Computed values

Task: estimate the PBEsol result for cesium lanthanum lead oxide (CsLaPb2O6) [P4/mmm, tetragonal].
Answer: unit cell volume 155.1 Å³, number of atoms in the cell 10 and volume per atom 15.51 Å³

Q: What does PET-OMat-S (machine-learned potential) give for uranium cobalt germanide (UCo2Ge2) [I4/mmm, tetragonal]?
A: The unit cell volume (10 atoms) is 157.0 Å³.

Q: What does PET-OMat-S (machine-learned potential) give for tantalum molybdenum oxide (Ta2MoO8) [Cmm2, orthorhombic]?
A: The unit cell volume is 311.2 Å³ and the number of formula units Z is 2.

Task: estimate the r²SCAN+rVV10 result for NbPS3 [R-3, rhombohedral].
Answer: unit cell volume (hexagonal axes, Z = 6) 574.5 Å³

Q: What does r²SCAN give for intermetallic PaOs [Cmcm, orthorhombic]?
A: The unit cell volume is 168.6 Å³, the number of formula units Z is 4 and the volume per atom is 21.08 Å³.

Q: What does PET-OMat-S+D3(BJ) (machine-learned potential) give for chalcopyrite lithium selenoindate [I-42d, tetragonal]?
A: The unit cell volume (Z = 4) is 409.2 Å³ and the volume per atom is 25.57 Å³.

Task: estimate the PET-MAD-S 1.6 (machine-learned potential) result for zirconium titanate [P2_1/m, monoclinic].
Answer: unit cell volume (12 atoms) 130.8 Å³

Task: estimate the r²SCAN result for yttrium magnesium nitride (YMg3N3) [P6_3/mmc, hexagonal].
Answer: unit cell volume (14 atoms) 183.8 Å³

Task: estimate the PBEsol result for titanium molybdenum aluminum carbide (Ti3Mo3Al2C4) [P3m1, trigonal].
Answer: unit cell volume (Z = 1) 145.7 Å³ and volume per atom 12.14 Å³

Q: What does r²SCAN+rVV10 give for magnesium zinc arsenide (MgZnAs2) [P2_1/c, monoclinic]?
A: The unit cell volume is 328.2 Å³ and the number of formula units Z is 4.

Q: What does OFR2 give for TiTa2Nb3 [P4/mmm]?
A: The unit cell volume (6 atoms) is 105.3 Å³.

Q: What does PBEsol give for Mg2Cd3S3Te2 [R3m, rhombohedral]?
A: The unit cell volume (hexagonal axes) is 827.6 Å³ and the number of formula units Z is 3.

Task: estimate the r²SCAN result for intermetallic Sr5NiPd3Cu [Cmc2_1, orthorhombic].
Answer: unit cell volume 1084 Å³ and number of formula units Z 4

Task: estimate the r²SCAN result for tantalum cobalt antimonide (TaCoSb) [F-43m, cubic].
Answer: unit cell volume (12 atoms) 208.2 Å³

Q: What does r²SCAN give for neodymium protactinium oxide (NdPaO4) [I4_1/amd, tetragonal]?
A: The unit cell volume is 327.6 Å³, the number of formula units Z is 4 and the volume per atom is 13.65 Å³.

Task: estimate the BLYP result for B2 TiCo [Pm-3m].
Answer: unit cell volume (2 atoms) 27.40 Å³

Task: estimate the r²SCAN result for silver bismuth telluride (Ag3BiTe3) [R-3, rhombohedral].
Answer: unit cell volume (hexagonal axes, 42 atoms) 1209 Å³

Task: estimate the r²SCAN+rVV10 result for C28H18Br4CuF2N2O2 [C2].
Answer: unit cell volume 1278 Å³, number of atoms in the cell 114 and volume per atom 11.21 Å³

Task: estimate the HSEsol result for lithium gallium aluminum sulfide (Li2GaAlS4) [I-4, tetragonal].
Answer: unit cell volume 312.6 Å³, number of atoms in the cell 16 and volume per atom 19.54 Å³

Q: What does PBE give for Ge3Si13 [Cm, monoclinic]?
A: The unit cell volume is 674.5 Å³, the number of formula units Z is 2 and the volume per atom is 21.08 Å³.

Task: estimate the LDA result for B1 lutetium(III) nitride.
Answer: unit cell volume (Z = 4) 101.4 Å³ and volume per atom 12.67 Å³

Task: estimate the r²SCAN result for magnesium cadmium zinc oxide (MgCdZn2O4) [Pmm2, orthorhombic].
Answer: unit cell volume 102.7 Å³, number of formula units Z 1 and volume per atom 12.83 Å³

Q: What does MACE-MPA-0 (machine-learned potential) give for intermetallic LiAgSn2 [P-3m1, trigonal]?
A: The unit cell volume (Z = 1) is 94.49 Å³.

Q: What does r²SCAN+rVV10 give for NbAsSe5 [P21/m]?
A: The unit cell volume is 320.5 Å³ and the number of atoms in the cell is 14.

Task: estimate the r²SCAN result for Li4Sr3SnGeN6 [Cm].
Answer: unit cell volume (30 atoms) 411.1 Å³

Task: estimate the r²SCAN result for calcium nickel hydride (Ca3NiH) [Cmcm, orthorhombic].
Answer: unit cell volume 449.8 Å³, number of atoms in the cell 20 and volume per atom 22.49 Å³

Task: estimate the r²SCAN result for Au2GeSe3 [Cc].
Answer: unit cell volume 619.8 Å³ and number of atoms in the cell 24

Task: estimate the PBEsol result for ZrTa3Si4C8 [P1, triclinic].
Answer: unit cell volume 190.0 Å³, number of formula units Z 1 and volume per atom 11.87 Å³

Q: What does r²SCAN give for zinc gallium molybdenum oxide (ZnGaMoO4) [P4_322, tetragonal]?
A: The unit cell volume (28 atoms) is 301.6 Å³.

Q: What does PBE give for yttrium hafnate [C2/m, monoclinic]?
A: The unit cell volume (Z = 2) is 359.6 Å³.

Q: What does rigid-ion Morse (force field) give for TiO2-II [Pbcn]?
A: The unit cell volume is 124.9 Å³ and the number of atoms in the cell is 12.

Task: estimate the r²SCAN result for intermetallic NdCuAl3 [I4mm, tetragonal].
Answer: unit cell volume (Z = 2) 188.6 Å³